Computed values

r2SCAN+rVV10 gives Cd₅Te₄S in R3m a unit cell volume (hexagonal axes) of 978.9 Å³ and a number of formula units Z of 3.

r2SCAN gives NbTa₂C₂ in C2/c a unit cell volume of 259.2 Å³, a number of atoms in the cell of 20 and a volume per atom of 12.96 Å³.

PBE+U gives LiNi2P2O8 in P21/c a unit cell volume of 280.3 Å³, a number of atoms in the cell of 26 and a volume per atom of 10.78 Å³.

r2SCAN+U+rVV10 gives MoTl₂I₄Cl₂ in P1̄ a unit cell volume (9 atoms) of 302.8 Å³.